DFT results

Gd2 O11 Ti4 [C2/c] by r2SCAN meta-GGA => heat capacity at constant volume (50 K) 44 J/(mol K), heat capacity at constant volume (100 K) 124 J/(mol K), heat capacity at constant volume (200 K) 248 J/(mol K), heat capacity at constant volume (298 K) 318 J/(mol K), heat capacity at constant volume (600 K) 391 J/(mol K), heat capacity at constant volume (1000 K) 411 J/(mol K)